Calculated properties

Hf4SnSiC2 (P-6m2, no. 187) by r2SCAN -> electronic density of states N(EF) with SO coupling 0.29 per eV per atom
La2Au4GaGe3 (P-4m2, no. 115) by r2SCAN -> electronic density of states N(EF) with SO coupling 0.37 per eV per atom
Ir2NbSi (Cmcm, no. 63) by r2SCAN -> electronic density of states N(EF) with SO coupling 0.45 per eV per atom, SOC-corrected cohesive energy 6.68 eV atom⁻¹
Ni2Pt6Al (P42/mnm) by r2SCAN -> electronic density of states N(EF) with SO coupling 0.67 per eV per atom, SOC-corrected cohesive energy 5.22 eV atom⁻¹
Ca2MgSbN (P4/mmm) by r2SCAN -> electronic density of states N(EF) with SO coupling 0.007 per eV per atom
MnPt5Se (P4/mmm, no. 123) by r2SCAN -> electronic density of states N(EF) with SO coupling 0.37 per eV per atom
HfZrCo (Fmmm, no. 69) by r2SCAN -> electronic density of states N(EF) with SO coupling 0.74 per eV per atom, SOC-corrected cohesive energy 5.61 eV atom⁻¹
YbAg2 (I4/mmm, no. 139) by r2SCAN -> electronic density of states N(EF) with SO coupling 1.88 per eV per atom
Ir2ZnAl8 (C2/m, no. 12) by r2SCAN -> electronic density of states N(EF) with SO coupling 0.22 per eV per atom, SOC-corrected cohesive energy 4.41 eV atom⁻¹
BiMnRhO6 (P42nm) by r2SCAN+U -> electronic density of states N(EF) with SO coupling 0.46 per eV per atom
NiIrGa (Cm, no. 8) by r2SCAN -> electronic density of states N(EF) with SO coupling 0.51 per eV per atom
YRhIr2Ga4 (R-3m, no. 166) by r2SCAN -> electronic density of states N(EF) with SO coupling 0.36 per eV per atom
Mg5PdAu2In2 (P4/mbm, no. 127) by r2SCAN -> electronic density of states N(EF) with SO coupling 0.30 per eV per atom
Hf2PdAl (P4/nmm) by r2SCAN -> electronic density of states N(EF) with SO coupling 0.50 per eV per atom
WPt2Ag (P4/mmm, no. 123) by r2SCAN -> electronic density of states N(EF) with SO coupling 0.43 per eV per atom
ScMgAu2 (P4/mmm, no. 123) by r2SCAN -> electronic density of states N(EF) with SO coupling 0.46 per eV per atom
Rh5Zn2Sn (I4/mmm, no. 139) by r2SCAN -> electronic density of states N(EF) with SO coupling 0.51 per eV per atom
RuPt2Al3 (P4/mmm, no. 123) by r2SCAN -> electronic density of states N(EF) with SO coupling 0.23 per eV per atom, SOC-corrected cohesive energy 5.49 eV atom⁻¹
Tl3Ce2MnSe6 (C2/m, no. 12) by r2SCAN+rVV10 -> electronic density of states N(EF) with SO coupling 0.93 per eV per atom
Ti3Ir4Zn (Pmma) by r2SCAN -> electronic density of states N(EF) with SO coupling 0.77 per eV per atom, SOC-corrected cohesive energy 5.93 eV atom⁻¹
NpRuSbH2 (Cmcm) by r2SCAN -> electronic density of states N(EF) with SO coupling 0.36 per eV per atom
La4GeTe3 (Cmmm) by r2SCAN+rVV10 -> electronic density of states N(EF) with SO coupling 0.42 per eV per atom
Y2HfRh2 (P4/mbm, no. 127) by r2SCAN -> electronic density of states N(EF) with SO coupling 0.74 per eV per atom, SOC-corrected cohesive energy 5.63 eV atom⁻¹
YNi4Pt (F-43m, no. 216) by r2SCAN -> electronic density of states N(EF) with SO coupling 1.00 per eV per atom, SOC-corrected cohesive energy 4.95 eV atom⁻¹